When Bi3In4SbS4 [P1] is calculated with PET-OMat-S+D3(BJ) (machine-learned potential), the cell volume V (12 atoms) is 342.7 Å³ and the volume per atom is 28.56 Å³.

We ran HSE on IrAl16Ga8In7O48 [P1] and found that its volume of the unit cell is 931.2 Å³ and its number of formula units Z is 1.

When monoclinic InSe is calculated with DFT-LDA, the volume of the conventional unit cell (Z = 4) is 199.6 Å³.

We ran PET-OMat-S (machine-learned potential) on Cd12S9TeSe2 [P31m] and found that its unit cell volume (Z = 1) is 660.6 Å³.

When AcInSe2 (actinium indium selenide) [P2_1/m] is calculated with r²SCAN, the unit-cell volume is 232.2 Å³, the number of formula units Z is 2 and the volume per atom is 29.03 Å³.

When Zr3S3Se2Te [P3m1] is calculated with r²SCAN+rVV10, the volume of the unit cell (Z = 1) is 225.2 Å³.

We ran vdW-DF-cx on Sm2O3H3F3 [P-6] and found that its unit cell volume (11 atoms) is 120.0 Å³.

When Mo3Sb (molybdenum antimonide) [Pm-3n] is calculated with r²SCAN+SOC, the unit cell volume (8 atoms) is 131.9 Å³ and the volume per atom is 16.48 Å³.

When MgSiPAs [I2_12_12_1] is calculated with PET-OMAD-S (machine-learned potential), the volume of the unit cell (Z = 4) is 351.3 Å³ and the volume per atom is 21.96 Å³.

When Cd2MoO7Se [P2_1] is calculated with r²SCAN, the volume of the conventional unit cell is 348.9 Å³ and the number of atoms in the cell is 22.

When IrRuPt2O8 (iridium ruthenium platinum oxide) [Immm] is calculated with GGA-PBEsol (remark: doubtful), the unit-cell volume (24 atoms) is 255.1 Å³.

When Ag2CuSn intermetallic [Pmn2_1] is calculated with DFT-LDA, the conventional cell volume (Z = 2) is 131.4 Å³ and the volume per atom is 16.42 Å³.

When cubic perovskite RbMgF3 [Pm-3m] is calculated with SevenNet-0 (machine-learned potential), the unit cell volume is 70.43 Å³, the number of formula units Z is 1 and the volume per atom is 14.09 Å³.

When LaCuAl3 intermetallic [Fmm2] is calculated with HSE, the unit cell volume is 393.6 Å³ and the number of atoms in the cell is 20.

We ran GGA-PBEsol on Ti2Si (titanium silicide) [P-62m] and found that its unit cell volume (9 atoms) is 138.0 Å³.

When CaIrCoSi2 (calcium iridium cobalt silicide) [I-4m2] is calculated with PET-OMat-S (machine-learned potential), the unit cell volume (Z = 2) is 160.7 Å³.